hexagonal BaAl2O4 [P63, no. 173] was studied in r2SCAN, where its unit cell volume equals 832.2 Å³ and its number of atoms in the cell equals 56. Within HSE06+D3, orthorhombic SnH3Cl [Cmc21, no. 36] is found to have a unit cell volume of 379.9 Å³ and a number of atoms in the cell of 20. B8 BeSe was studied in HISS, where its unit cell volume equals 58.27 Å³ and its number of atoms in the cell equals 4. Within MACE-MPA-0 (machine-learned potential), orthorhombic Ta5Os [Cmmm, no. 65] is found to have a unit cell volume of 208.4 Å³ and a number of formula units Z of 2. CuHg2SbF6 [P-31m] was studied in r2SCAN+rVV10, where its unit cell volume (Z = 1) equals 145.9 Å³ and its volume per atom equals 14.59 Å³. hexagonal Ti2TaC [P63/mmc, no. 194] was studied in r2SCAN+SOC, where its unit cell volume equals 114.2 Å³ and its number of atoms in the cell equals 8. příbramite (CuSbSe2) [Pnma, no. 62] was studied in PBE+D3(BJ), where its unit cell volume equals 367.9 Å³ and its number of atoms in the cell equals 16. NdBO3 [R-3c] was studied in r2SCAN, where its unit cell volume (hexagonal axes) equals 399.0 Å³ and its number of formula units Z equals 6. Within r2SCAN, monoclinic Th(AsO4)Cl [C2/c, no. 15] is found to have a unit cell volume of 604.2 Å³ and a number of formula units Z of 4. Within r2SCAN, tetragonal CuV2O6 [I4122, no. 98] is found to have a unit cell volume of 1199 Å³, a number of formula units Z of 4 and a volume per atom of 33.31 Å³. hexagonal La3SbN [P63/mmc, no. 194] was studied in r2SCAN+rVV10, where its unit cell volume (Z = 2) equals 257.4 Å³. Rb2Cd2SSe2 [C2/m] was studied in r2SCAN, where its unit cell volume (14 atoms) equals 442.0 Å³. Within r2SCAN+D3(BJ), HgSiF6 [P4/mmm] is found to have a unit cell volume (8 atoms) of 144.8 Å³. tetragonal RaLa2Sc2O7 [P42/mnm, no. 136] was studied in HSE06, where its unit cell volume equals 706.6 Å³, its number of atoms in the cell equals 48 and its volume per atom equals 14.72 Å³. orthorhombic LiMnP [Pnma, no. 62] was studied in HSE06, where its unit cell volume (12 atoms) equals 192.8 Å³. Within PBEsol, monoclinic Ge3Hg3Se5Te [C2/m, no. 12] is found to have a unit cell volume (24 atoms) of 550.4 Å³. Within r2SCAN+D3(BJ), hexagonal VSe2 [P63mc, no. 186] is found to have a unit cell volume (12 atoms) of 243.5 Å³. Within r2SCAN, rhombohedral Lu3ScPb2Te2 [R-3m, no. 166] is found to have a unit cell volume (hexagonal axes, Z = 6) of 1357 Å³. monoclinic RbCrBr3 [C2/c, no. 15] was studied in r2SCAN+rVV10, where its unit cell volume equals 1203 Å³ and its number of formula units Z equals 8. Within r2SCAN+rVV10, triclinic MnB12S11O54 [P1, no. 1] is found to have a unit cell volume (Z = 1) of 821.3 Å³. Within r2SCAN, LaScMnGe2 [I-4m2] is found to have a unit cell volume (10 atoms) of 217.9 Å³. orthorhombic GeCl2F3I [Cmce, no. 64] was studied in r2SCAN+D3(BJ), where its unit cell volume (56 atoms) equals 1284 Å³ and its volume per atom equals 22.94 Å³. Within PBE, triclinic Cs6Rb3GdTe6 [P1, no. 1] is found to have a unit cell volume of 969.8 Å³, a number of formula units Z of 1 and a volume per atom of 60.61 Å³. Within PBEsol, orthorhombic AlSbO4 [Cmcm, no. 63] is found to have a unit cell volume of 277.2 Å³, a number of atoms in the cell of 24 and a volume per atom of 11.55 Å³.